Calculations on CrVTe₄ (#11) with r2SCAN+rVV10 yield a unit-cell volume (Z = 2) of 319.2 Å³ and a volume per atom of 26.60 Å³.
Calculations on KLi₅Nb₆O₁₂ (#164) with DFT-r2SCAN yield a conventional cell volume (Z = 1) of 240.5 Å³.
Calculations on Ti₂PdSi₃ (#21) with PET-OMat-S (machine-learned potential) yield a unit-cell volume (24 atoms) of 352.0 Å³.
With DFT (LDA), we obtain for CdZn₄S₃Se₂ (#8) a unit cell volume of 418.0 Å³, a number of atoms in the cell of 20 and a volume per atom of 20.90 Å³.
With PET-OMat-S (machine-learned potential), we obtain for Hf₃Ru₃BiAs₂ (#143) a unit cell volume of 159.8 Å³ and a number of atoms in the cell of 9.
With r2SCAN+D4, we obtain for thiocyanogen (#15) a cell volume V of 441.1 Å³, a number of atoms in the cell of 24 and a volume per atom of 18.38 Å³.
Calculations on lithium metatantalate (#65) with DFT-HSE06 yield a volume of the conventional unit cell of 255.9 Å³ and a number of formula units Z of 4.
Calculations on ZnGa2GeO6 (P4/mmm) with MACE-MPA-0 (machine-learned potential) yield a unit cell volume of 111.3 Å³ and a number of formula units Z of 1.
With PET-MAD-S 1.6 (machine-learned potential), we obtain for Pt₆InAs (#123) a unit cell volume of 126.4 Å³ and a number of formula units Z of 1.
Calculations on ScMnRuSi₂ (#119) with MACE-MPA-0 (machine-learned potential) yield a unit cell volume of 155.0 Å³ and a number of atoms in the cell of 10.
With AM05, we obtain for CsTlIn₂I₄ (#10) a cell volume V (8 atoms) of 370.3 Å³ and a volume per atom of 46.29 Å³.
Calculations on Hf3Ta2RuN6 (P3m1) with DFT-r2SCAN yield a unit-cell volume of 134.1 Å³ and a number of formula units Z of 1.